First-principles data

r2SCAN meta-GGA predicts that triclinic RhKHF<sub>6</sub> (P1) has a nearest neighbours (H–F) of 1.08 Å, a nearest neighbours (Rh–F) of 1.86 Å and a nearest neighbours (K–F) of 2.65 Å.
r2SCAN meta-GGA gives La2Pt3In5 (Cmc21) a nearest neighbours (Pt–In) of 2.76 Å and a nearest neighbours (La–Pt) of 2.89 Å.
r2SCAN meta-GGA gives monoclinic IrLa<sub>2</sub>Si<sub>2</sub> (C2/m) a nearest neighbours (Si–Si) of 2.40 Å, a nearest neighbours (Ir–Si) of 2.45 Å, a nearest neighbours (La–Ir) of 3.00 Å and a nearest neighbours (La–Si) of 3.05 Å.
r2SCAN meta-GGA predicts that rhombohedral Cu<sub>17</sub>Ca<sub>2</sub> (R-3m) has a nearest neighbours (Cu–Cu) of 2.39 Å and a nearest neighbours (Ca–Cu) of 3.02 Å.
r²SCAN+rVV10 predicts that orthorhombic barium disulfide (BaS<sub>2</sub>) (Immm) has a nearest neighbours (S–S) of 2.11 Å and a nearest neighbours (Ba–S) of 3.20 Å.
r2SCAN meta-GGA predicts that monoclinic Sc<sub>6</sub>GeS<sub>3</sub> (P2<sub>1</sub>/m) has a nearest neighbours (Sc–S) of 2.48 Å and a nearest neighbours (Sc–Ge) of 2.72 Å.
r2SCAN meta-GGA gives hexagonal Pd<sub>6</sub>BaSb<sub>4</sub> (P-6m2) a nearest neighbours (Pd–Sb) of 2.68 Å and a nearest neighbours (Ba–Sb) of 3.37 Å.
r2SCAN meta-GGA predicts that orthorhombic Co<sub>2</sub>Y<sub>3</sub>Si<sub>7</sub> (Cmmm) has a nearest neighbours (Co–Si) of 2.21 Å and a nearest neighbours (Y–Si) of 2.84 Å.
r2SCAN meta-GGA predicts that tetragonal RhMgBa (P4/nmm) has a nearest neighbours (Mg–Rh) of 2.73 Å and a nearest neighbours (Ba–Rh) of 3.22 Å.
r²SCAN+rVV10 predicts that monoclinic C<sub>12</sub>H<sub>12</sub>O<sub>2</sub> (P2<sub>1</sub>/c) has a nearest neighbours (C–H) of 1.08 Å, a nearest neighbours (C–O) of 1.35 Å and a nearest neighbours (C–C) of 1.37 Å.
r²SCAN+U+rVV10 gives triclinic NiAs<sub>2</sub>F<sub>12</sub> (P-1) a nearest neighbours (As–F) of 1.68 Å and a nearest neighbours (Ni–F) of 2.01 Å.
r2SCAN meta-GGA gives Y3Pt3Al (Cmcm) a nearest neighbours (Pt–Al) of 2.50 Å, a nearest neighbours (Pt–Pt) of 2.88 Å and a nearest neighbours (Y–Pt) of 2.89 Å.